According to r2SCAN+U, MnZnO2 (I-42d) has a stabilisation energy of spiral magnetic order with respect to the lowest-energy collinear order of 0.0 meV per magnetic atom, a relative reduction in the energy cost of a spin twist due to competing magnetic couplings of 15 %, an angular deviation δθ from collinearity for the nearest twisted spin pair in the magnetic spiral of 0.00 degrees and a twist rate of the spin spiral of 0 ° per nm. According to HSE06 + SOC, holes in brushite CaHPO4·2H2O (remark: The holes are so heavy that they may hop rather than move in bands, which the calculation assumes) has a thermopower S with 1e+18 carriers/cm³ at 600 K of 827 μV K⁻¹, a thermopower S with 1e+19 carriers/cm³ at 600 K of 629 μV K⁻¹, a thermopower S with 1e+20 carriers/cm³ at 600 K of 430 μV K⁻¹ and a thermopower S with 1e+21 carriers/cm³ at 600 K of 229 μV K⁻¹. At the MACE-MPA-0 (machine-learned potential) level, Al2Y (P6/mmm) (+1% isotropic strain within the (0001) plane) shows a lowest ω_opt(Γ) (< 0 if imaginary) of 145.4 1/cm. At the r2SCAN+U level, LiCaVF6 (P312) (at 300 K) shows a lattice thermal conductivity κL of an individual 100 nm crystallite along the a axis of 2.7 W/mK, a κL ∥ b (within one 100 nm grain) of 2.7 W/mK and a lattice thermal conductivity κL of an individual 100 nm crystallite along the c axis of 3.1 W/mK. At the r2SCAN+rVV10 level, Ni(001) on SiC(110) (zinc blende structure) shows an interface distance d_int of 1.72 angstrom. At the MGGAC level, Mg2Y3Sn (P-3m1) shows an electronic DOS in a window of about ±0.2 eV centered on the Fermi energy of 0.473 states/eV per atom. According to PET-MAD-S 1.6 (machine-learned potential), Ta2WSi6 (C222) has a lowest ω_opt(Γ) (< 0 if imaginary) of 131.2 1/cm. According to HSE06, KMgAsI6 (P312) has a calculated minimum direct band gap of 3.16 eV, a calculated energy gap including spin-orbit interaction of 2.84 eV and a calculated lowest direct bandgap including spin-orbit interaction of 2.87 eV. At the r2SCAN with HSE06 band edges level, AlSb on amorphous ZrO2 (remark: a learned potential made the glass; doubtful) shows a hole injection barrier of 4.204 eV. According to r2SCAN + SOC, ZrCu2Se3 (C2/m) (remark: The undoped crystal's own electrons and holes change the coefficient by 10 μV/K or more up to 10¹⁸ per cm³ at 600 K and up to 10¹⁹ at 900 K, and the second set's often at heavier doping and lower temperature too. Those values, of which some even have their sign reversed, hang on the gap, and on giving electrons and holes the same relaxation time. r2SCAN usually makes a gap too narrow) has an intrinsic thermopower along the third most conductive direction at 300 K of 311 μV K⁻¹ and an intrinsic thermopower along the third most conductive direction at 600 K of 120 μV K⁻¹. At the r²SCAN level, GaBe2CuSe4 (I-42m) (at T = 600 K) shows an a-axis lattice thermal conductivity of 7.8 W/mK, a phonon thermal conductivity along b of 7.8 W/mK and a c-axis lattice thermal conductivity of 6.6 W/mK. According to HSE12, D019 SnFe3 (P6_3/mmc) (ε_[1-100] = +1%, uniaxial) has a calculated band gap Eg of 0.00 eV. At the r²SCAN level, Au12Pd5Ca2 (R-3m) shows a net spin moment of 0.00 μB/atom. According to r2SCAN+U+rVV10, UMnLi2Cl8 (P2/m) has a Mn spin moment magnitude (with SOC) of 4.44 Bohr magnetons and a U spin moment magnitude (with SOC) of 1.75 Bohr magnetons. At the HSE06 level, ZnCd2MgTe4 (I-42m) shows a volume per atom of 33.4 A^3/atom. At the r²SCAN level, TbB2C2 (P4/mbm) shows a mass density of 6.62 g/cm^3, an E_hull (compound itself excluded from the hull) of -58 meV per atom and a DOS at EF of 0.18 per eV per atom. At the r²SCAN level, Mg5Ca2P3N2 (I4/mmm) shows a dip position in the reflection spectrum of 750 nm and a reflectance at the dip of 9 %. At the r2SCAN+rVV10 level, C5H16ClN2O4PPd (P-1) shows a principal component of the electric field gradient at the phosphorus site of 3.54 ×10²¹ V/m², an asymmetry parameter of the electric field gradient at P of 0.64, a principal component of the electric field gradient at the chlorine site of 14.9 ×10²¹ V/m², an asymmetry parameter of the electric field gradient at Cl of 0.35, an absolute value of eQV_zz/h at the chlorine nucleus of 29.5 MHz and a Cl NQR frequency ν_NQR (highest line) of 15.1 MHz. At the r²SCAN level, Pd3MgSb2 (C2/m) shows an average Mg Bader charge of 1.60 e, an average Pd Bader charge of -0.64 e and an average Sb Bader charge of 0.16 e. According to r²SCAN, CoCuS4 (P2/m) has a CIE 1976 lightness of 57, a colour parameter a* of -1, a CIE b* of -7 and a C* of 7. At the r2SCAN+U shifted to the HSE06 gap level, TiO (P1) shows a calculated optical absorption onset relative to Eg of 0.44 eV, a photon energy at which the direct absorption coefficient reaches 10 μm⁻¹ of 1.33 eV, an α at 589 nm (direct transitions only) of 51 per μm and a limiting efficiency of a 0.5-micrometre-thick solar cell based on the direct absorption spectrum of 14.8 %. At the r²SCAN level, a (110)-oriented A15 Mo3Si surface (Pm-3n) (top layer Si, then Mo and, on the other side, top layer Mo, then Mo and Mo) shows a mean surface energy γ of 2.88 J/m² and a half the trace of the mean surface stress tensor (tensile positive) of 2.9 N/m. According to r2SCAN with HSE06 band edges, a nitrogen dopant on an oxygen site (N_O) in TiBaO3 (Amm2) (at (0.5, 0.24, 0.27) on a 4e lattice site) (remark: By its imaginary polar vibration the perfect crystal would distort at 0 K, and these numbers are for the undistorted form) has a zero-phonon line energy E_ZPL for capture of an electron by the defect with charge 0 of 2.14 eV, a Franck–Condon shift for electron capture at charge 0 of 1.08 eV, an average phonon energy for electron capture in charge state 0 of 56 meV, a lower-bound Huang-Rhys factor for capture of an electron by the defect with charge 0 of 19.1, a classical barrier height Eb for radiationless electron capture at defect charge 0 of 0.26 eV and a vertical emission energy for radiative electron capture by the 0 state of 1.06 eV. At the r2SCAN + SOC level, C6H10O5 (C2) shows a r2SCAN gap with SOC of 4.68 eV. At the HSE06 level, GaOs6Mn (P-6m2) shows an electronic DOS in a window of about ±0.2 eV centered on the Fermi energy of 0.769 states/eV per atom. According to r2SCAN+rVV10, Ta3InSe6 (P6_3/mcm) has a ρλ figure of merit along the worst transport axis of 95.8 ×10⁻¹⁶ Ω m². At the r²SCAN level, Al11RhMg (C2/m) shows an ε2^inter(3 eV) of 14 and an ε2^inter(5 eV) of 4.0. According to r²SCAN, Pd2CuSe2 (Ibam) has a bandwidth of hyperbolic dispersion of 0.00 eV and an average interband contribution to Im(ε) in the 800–2500 nm range of 39. According to DD-RSH-CAM with spin-orbit coupling, defect chalcopyrite Ga2ZnS4 (I-4) (geometry optimized with r2SCAN) has a calculated minimum direct band gap of 4.12 eV. According to r2SCAN+U, Ti2Mn6Ca7SrO20 (P1) has an average Sr Bader charge of 1.59 e, an average Ca Bader charge of 1.59 e, an average Mn Bader charge of 1.65 e, an average Ti Bader charge of 2.22 e and an average O Bader charge of -1.35 e. At the r²SCAN level, CrPd9Au2 (P4/mmm) shows a Cr–Pd nearest-neighbor distance of 2.72 angstrom, a dNN(Pd–Pd) of 2.72 angstrom and a Pd–Au nearest-neighbor distance of 2.79 angstrom. At the r2SCAN+SOC level, PbThRbCsS4 (P2/m) shows a volume per atom of 31.3 A^3/atom.